Calculations on IrAsS in #29 with PBEsol yield a unit cell volume (12 atoms) of 192.6 Å³. Calculations on Pd3Fe2Co in Cm with PBEsol yield a unit cell volume of 156.1 Å³ and a number of atoms in the cell of 12. Calculations on NaCl-type InAs with GFN1-xTB (tight binding) yield a unit cell volume (8 atoms) of 157.0 Å³. Calculations on Ba2Np3S8 in #12 with r2SCAN+rVV10 yield a unit cell volume of 791.2 Å³ and a number of atoms in the cell of 26. Calculations on Ag4Al in #71 with PBEsol yield a unit cell volume of 163.3 Å³ and a number of atoms in the cell of 10. With PET-OMat-S (machine-learned potential), we obtain for Pb4SrTe5 in #166 a unit cell volume (hexagonal axes, 30 atoms) of 1083 Å³. Calculations on Ta3Mn2Fe in #123 with r2SCAN yield a unit cell volume of 85.02 Å³ and a number of atoms in the cell of 6. With r2SCAN, we obtain for ScIrH in #51 a unit cell volume (Z = 2) of 72.00 Å³. With PBEsol, we obtain for NaHg2GaS4 in #121 a unit cell volume (Z = 2) of 389.7 Å³ and a volume per atom of 24.36 Å³. With GAM, we obtain for Mg3Y3IrSi2 in #189 a unit cell volume (9 atoms) of 186.3 Å³. With r2SCAN, we obtain for MgBe19S20 in Cc a unit cell volume of 2490 Å³ and a number of formula units Z of 4. With HSE06, we obtain for Si3Ge2C in #36 a unit cell volume of 400.4 Å³, a number of formula units Z of 4 and a volume per atom of 16.68 Å³.